First-principles data

V3WMn4 (Pmmm)
functional: r²SCAN
magnetization: 0.21 T
degree of spin polarisation at the Fermi energy: 21 %

MoCrNi14 (P4/mmm)
functional: r²SCAN
magnetization: 0.19 T
degree of spin polarisation at the Fermi energy: -83 %

triclinic Cu5RuO4 (P-1)
functional: r²SCAN
magnetization: 0.01 T
magnitude of the spin polarisation of the Fermi-level density of states: 66 %

rhombohedral Li2PaNpO6 (R-3)
functional: r²SCAN
magnetization: 0.18 T

triclinic Li2CrV(P2O7)2 (P1)
functional: r2SCAN+U
magnetization: 0.23 T

triclinic MgMn2(PO4)2F2 (P1)
functional: r2SCAN+U
magnetization: 0.54 T

Sc6NiSb2 (P-62m)
functional: r²SCAN
magnetization: 0.25 T
degree of spin polarisation at the Fermi energy: 32 %

triclinic C16H24MnN6O10S4 (P-1)
functional: r2SCAN+rVV10
magnetization: 0.097 T